DFT results

1. potassium yttrium bismuth telluride (K2YBiTe4) in No. 10: r2SCAN+rVV10 3p-projected electron count per K site in the occupied bands 6.0, barycentre of the filled part of the K 3p band referenced to the valence band edge Ev -13.56 eV, 4d-projected electron count per Y site in the occupied bands 1.8, 6s-projected electron count per Bi site in the occupied bands 2.0, barycentre of the filled part of the Bi 6s band referenced to the valence band edge Ev -10.18 eV, 6p-projected electron count per Bi site in the occupied bands 2.5
2. ordered ScP0.25Sb0.75 in No. 65: GGA-PBEsol bulk elastic modulus 79 GPa
3. strontium zinc fluoride (SrZnF5) in No. 15: r2SCAN shifted to the HSE06 gap static index of refraction (electronic only) 1.88, optical dielectric constant 3.54, static electronic birefringence 0.187, optical birefringence at 589 nm 2.637, lowest photon energy with direct absorption coefficient α_dir ≥ 1 μm⁻¹ 1.57 eV, calculated energy difference ΔE (absorption onset minus band gap) 0.15 eV
4. KNaAgPS4 in No. 82: r²SCAN valence-band hole effective mass within the ab plane 1.5 m_0, effective mass of holes in the c direction 1.3 m_0
5. Sc4P3Te in P63/mmc: r²SCAN imaginary part of the interband dielectric function at 3 eV 11, imaginary part of the interband dielectric function at 5 eV 8.7
6. Rb2Se2O7 in No. 15: r²SCAN C11 41.1 GPa, C12 11.7 GPa, C13 14.1 GPa, C22 45.0 GPa, C23 11.2 GPa, C33 44.3 GPa
7. Heusler MnRh2Ge in No. 225: SevenNet-0 (machine-learned potential) mean atomic volume 14.1 Å³ per atom
8. KNaIn2Br8 in I-4m2: r2SCAN+rVV10 calculated direct band gap 3.35 eV
9. Rh3Mg/amorphous HfO2: r²SCAN (remark: a learned potential made the glass; this method failed a lab check: effective work function on HfO₂) Φm,eff 4.08 eV
10. hexagonal iron germanide in No. 191, (0001) slab, terminated by half a plane of Ge, with Fe3Ge beneath: r²SCAN WF 5.05 eV
11. Na2HgSiSe4 in No. 121: HSE formation enthalpy -0.77 eV atom⁻¹
12. In2GaN3 in Pm: GGA-PBEsol Debye temperature ΘD from the average sound velocity 425.9 K
13. La3Ni4In7 in C2/m: r²SCAN ħω_p 2.95 eV, rms Fermi velocity ⟨v_F²⟩^(1/2) 3.59 ×10⁵ m/s, ρ0λ product 22.0 ×10⁻¹⁶ Ω m², lowest Drude plasma frequency 2.20 eV, maximum plasma energy ħω_p 3.92 eV, resistivity × MFP along the best axis 13.4 ×10⁻¹⁶ Ω m²
14. Fe2Pd2Ni3 in C2/m, +1.6% biaxial strain in the (001) plane: SOGGA net magnetization 1.19 Bohr magnetons per atom
15. MnBAsO in No. 26: r²SCAN mean atomic volume 14.8 Å³ per atom
16. Sr2SnGeSe4 in P2/m: r2SCAN+rVV10 calculated minimum direct band gap with spin-orbit coupling 1.20 eV